monoclinic GaCl3 (gallium trichloride) (C2/m) | r2SCAN | electric field gradient Vzz at the Cl site: 22.55 10²¹ V/m² | asymmetry parameter of the electric field gradient at the chlorine site: 0.02 | chlorine-35 nuclear quadrupole resonance (NQR) frequency: 22.27 MHz | CQ(³⁵Cl): 44.54 MHz
rhombohedral AlCl3F6 (R-3) | r2SCAN | electric field gradient Vzz at the Cl site: 84.79 10²¹ V/m² | asymmetry parameter of the electric field gradient at the chlorine site: 0.00 | chlorine-35 nuclear quadrupole resonance (NQR) frequency: 83.75 MHz | CQ(³⁵Cl): 167.51 MHz